Calculated properties

crystal  symmetry  functional  remark  result
BaSr2Pb2Sn4  C2/m  r2SCAN+rVV10  -  conventional cell volume (Z = 2) 613.3 Å³; volume per atom 34.07 Å³
hexagonal Zr<sub>3</sub>IrCuNiAl<sub>3</sub>  P-6  PET-OMat-S (machine-learned potential)  -  conventional cell volume 151.3 Å³; number of formula units Z 1; volume per atom 16.81 Å³
rhombohedral SbAsP<sub>6</sub>  R3  PET-OMAD-S (machine-learned potential)  -  conventional cell volume (hexagonal axes, 24 atoms) 476.5 Å³
monoclinic Cs<sub>2</sub>CaZn<sub>2</sub>Se<sub>3</sub>S  Cm  r2SCAN  -  conventional cell volume 523.4 Å³; number of formula units Z 2
Cs3AgF4  Immm  PBEsol  -  conventional cell volume 377.9 Å³; number of atoms in the cell 16
rhombohedral Ga<sub>2</sub>Se<sub>2</sub>Te  R-3m  PBE+D3(BJ)  -  conventional cell volume (hexagonal axes) 347.0 Å³; number of formula units Z 3
hexagonal ScNbN<sub>2</sub>  P6<sub>3</sub>/mmc  r2SCAN  -  conventional cell volume 86.32 Å³; number of atoms in the cell 8
tetragonal Pd<sub>8</sub>PbH<sub>4</sub>  I4/mmm  r2SCAN  -  conventional cell volume 303.2 Å³; number of atoms in the cell 26; volume per atom 11.66 Å³
tetragonal MnIrGa  I4mm  PET-OMat-S (machine-learned potential)  not the ground state  conventional cell volume 79.47 Å³; number of formula units Z 2; volume per atom 13.25 Å³
monoclinic CrAu<sub>7</sub>Bi  C2/m  r2SCAN  -  conventional cell volume 2796 Å³; number of atoms in the cell 144
triclinic Ag<sub>2</sub>HgSnTeSe<sub>3</sub>  P1  r2SCAN  -  conventional cell volume 236.8 Å³; number of atoms in the cell 8
HgZn3S4  P3m1  PET-OMat-S+D3(BJ) (machine-learned potential)  -  conventional cell volume 167.6 Å³; number of formula units Z 1